Calculated properties

r2SCAN+U run on Ba₁₈NiHf₈O₃₆ (I4/mmm) finished: calculated bandgap energy = 1.27 eV
HSE06 run on CsRbSnF₄ (I4mm) finished: calculated bandgap energy = 4.43 eV